Simulation summary

crystal, symmetry, functional, single-crystal elastic constant C11 [GPa], single-crystal elastic constant C12 [GPa], single-crystal elastic constant C13 [GPa], single-crystal elastic constant C22 [GPa], single-crystal elastic constant C23 [GPa], single-crystal elastic constant C33 [GPa]
C6H2CaO4S, Pbcm, r²SCAN+rVV10, 71.9, 34.9, 53.7, 49.5, 37.9, 148